Computed values

- Pr2SiO4Te in Pbcm: r2SCAN Fröhlich polaron constant α of conduction electrons 2.56, electron-polaron binding energy E_b 95 meV, electron effective mass including polaronic renormalisation 1.6 m0, hole Fröhlich parameter α_h 3.46, stabilisation energy of the hole polaron 132 meV, mean LO phonon frequency ω_LO 35 meV